Simulation summary

DFT-r2SCAN gives CuIn2NiRh4 (space group P4/mmm) a logarithmic volume derivative of the magnetic moment of 0.94 and a bulk modulus of 189 GPa.
DFT-r2SCAN gives B6CoLu2 (space group Pbam) a logarithmic volume derivative of the magnetic moment of 1.82 and a bulk modulus of 192 GPa.
DFT-r2SCAN predicts that L10 IrMn (space group P4/mmm) has a logarithmic volume derivative of the magnetic moment of 0.95 and a bulk modulus of 224 GPa.
r²SCAN+U gives Ba3FeSb2O9 (space group C2/m) a logarithmic volume derivative of the magnetic moment of 0.07.
DFT-r2SCAN gives Sr3Ag2Fe2O5S2 (space group I4/mmm) a logarithmic volume derivative of the magnetic moment of 0.10 and a bulk modulus of 93.0 GPa.
DFT-r2SCAN predicts that Ca4Co2NiC5 (space group C2/m) has a logarithmic volume derivative of the magnetic moment of 3.01 and a bulk modulus of 84.6 GPa.
DFT-r2SCAN predicts that MgRu5Sc4 (space group P4/mmm) has a logarithmic volume derivative of the magnetic moment of 5.85 and a bulk modulus of 145 GPa.
DFT-r2SCAN gives CoSiZr4 (space group P4/mcc) a logarithmic volume derivative of the magnetic moment of 2.59 and a bulk modulus of 124 GPa.
DFT-r2SCAN predicts that GeLaZr (space group I4/mmm) has a logarithmic volume derivative of the magnetic moment of 2.90 and a bulk modulus of 63.4 GPa.
DFT-r2SCAN predicts that MgNi14Y3 (space group R3m) has a logarithmic volume derivative of the magnetic moment of 2.07 and a bulk modulus of 151 GPa.
DFT-r2SCAN predicts that CFe3Ge (space group C2/c) has a logarithmic volume derivative of the magnetic moment of 1.48 and a bulk modulus of 152 GPa.
r²SCAN+rVV10 gives La6CN2 (space group C2/m) a logarithmic volume derivative of the magnetic moment of 0.85 and a bulk modulus of 42.4 GPa.
DFT-r2SCAN predicts that Nb2V3Fe (space group P63/mmc) has a logarithmic volume derivative of the magnetic moment of 5.43 and a bulk modulus of 188 GPa.
DFT-r2SCAN gives Mg2Co3Cu (space group R-3m) a logarithmic volume derivative of the magnetic moment of 0.92 and a bulk modulus of 110 GPa.
DFT-r2SCAN predicts that Fe2TaTi3 (space group P4/mmm) has a logarithmic volume derivative of the magnetic moment of 11.2 and a bulk modulus of 122 GPa.
DFT-r2SCAN predicts that CoHf2Pt (space group Cmcm) has a logarithmic volume derivative of the magnetic moment of 1.31 and a bulk modulus of 169 GPa.